Simulation summary

r2SCAN's bands fitted to HSE06's (with spin-orbit coupling) predicts that InSb3Te6 [P21/m] has a band gap of the bands used, in HSE06 with spin-orbit coupling of 0.31 eV.
r2SCAN's bands fitted to HSE06's (with spin-orbit coupling) predicts that K4CdGa12Sb6P4 [I-43m, #217] (temperature: 900, bands: hse06, carriers: electrons, doping: 19) has a band gap of the bands used, in HSE06 with spin-orbit coupling of 1.06 eV.
r2SCAN's bands fitted to HSE06's (with spin-orbit coupling) gives ordered AlSb0.5P0.5 [I-42d, #122] a band gap of the bands used, in HSE06 with spin-orbit coupling of 1.64 eV.
r2SCAN's bands fitted to HSE06's (with spin-orbit coupling) gives In2S3 [P3112] (temperature: 300, bands: hse06, carriers: electrons, doping: 19) a band gap of the bands used, in HSE06 with spin-orbit coupling of 1.76 eV.